Simulation summary

CaAl3AmO7 (P21) by r2SCAN meta-GGA -> 3p orbital population per Al atom (occupied states) 0.7, aluminum 3p band centre (filled states only, valence band top at zero) -4.83 eV, 6d orbital population per Am atom (occupied states) 1.1, americium 6d band centre (filled states only, valence band top at zero) -4.21 eV, 5f orbital population per Am atom (occupied states) 6.2, americium 5f band centre (filled states only, valence band top at zero) -0.48 eV